GGA-PBE predicts that monoclinic K4Mn2Pt7 in C2/m, No. 12 has a volume of the unit cell (26 atoms) of 570.2 Å³.
r2SCAN+rVV10 gives orthorhombic PdPS in Pbcn, No. 60 a volume of the unit cell (24 atoms) of 434.6 Å³.
LDA predicts that RbPbF3 in R3c has a volume of the unit cell (hexagonal axes) of 569.7 Å³, a number of formula units Z of 6 and a volume per atom of 18.99 Å³.
vdW-DF2 gives orthorhombic CuAlSTe in I212121, No. 24 a volume of the unit cell of 402.1 Å³, a number of atoms in the cell of 16 and a volume per atom of 25.13 Å³.
r²SCAN predicts that triclinic MoSiO4 in P-1, No. 2 has a volume of the unit cell of 118.8 Å³ and a number of atoms in the cell of 12.
rVV10 gives monoclinic InAlO2 in Cm, No. 8 a volume of the unit cell of 281.2 Å³ and a number of atoms in the cell of 16.
GGA-PBEsol predicts that tetragonal Sc6AlB2Sb in P4/mmm, No. 123 has a volume of the unit cell (Z = 1) of 193.3 Å³ and a volume per atom of 19.33 Å³.
rVV10 gives triclinic C32H26P2O4 in P-1, No. 2 a volume of the unit cell (Z = 1) of 603.4 Å³.
PBEsol+D3(BJ) gives B6Bi in R-3m a volume of the unit cell (hexagonal axes, Z = 6) of 436.6 Å³.
r²SCAN predicts that hexagonal close-packed Ru has a volume of the unit cell (2 atoms) of 26.98 Å³.
PET-MAD-S 1.6 (machine-learned potential) predicts that trigonal MoC in P3m1, No. 156 has a volume of the unit cell of 238.5 Å³, a number of formula units Z of 10 and a volume per atom of 11.93 Å³.
SevenNet-l3i5 (machine-learned potential) gives monoclinic MgCd2Hg3O6 in Cm, No. 8 a volume of the unit cell (24 atoms) of 405.6 Å³ and a volume per atom of 16.90 Å³.
r²SCAN gives tetragonal LaZn2Ge in P4/mmm, No. 123 a volume of the unit cell (4 atoms) of 86.76 Å³.
r²SCAN gives EuMgGa in Pnma a volume of the unit cell (Z = 4) of 303.6 Å³.
r2SCANh gives tetragonal SrCuO2 a volume of the unit cell (Z = 1) of 52.40 Å³.
SevenNet-0 (machine-learned potential) gives Y2MnAl4Ge2 in I4/mmm a volume of the unit cell of 344.2 Å³ and a number of atoms in the cell of 18.
PET-OMat-S (machine-learned potential) predicts that orthorhombic Ag4Zn2Al in Cmmm, No. 65 has a volume of the unit cell of 245.7 Å³, a number of formula units Z of 2 and a volume per atom of 17.55 Å³.
r2SCAN+rVV10 predicts that HfSn2PtS8 in P3m1 has a volume of the unit cell (Z = 1) of 263.4 Å³ and a volume per atom of 21.95 Å³.
r²SCAN predicts that tetragonal Cu4MnTe4 in I-42m, No. 121 has a volume of the unit cell (Z = 2) of 420.8 Å³.
PET-OMat-S (machine-learned potential) predicts that double perovskite Ba2FeMoO6 in Fm-3m, No. 225 has a volume of the unit cell of 557.6 Å³ and a number of atoms in the cell of 40.
HISS predicts that cubic HfAg2Zn in Fm-3m, No. 225 has a volume of the unit cell (Z = 4) of 280.2 Å³.
r²SCAN predicts that rhombohedral Hf4NH5 in R3m, No. 160 has a volume of the unit cell (hexagonal axes) of 298.2 Å³ and a number of formula units Z of 3.
LDA predicts that body-centered cubic Nb has a volume of the unit cell (2 atoms) of 34.37 Å³.
GGA-PBE gives Ni4Ti2V2Ge7 in I4/mmm a volume of the unit cell of 837.6 Å³ and a number of atoms in the cell of 60.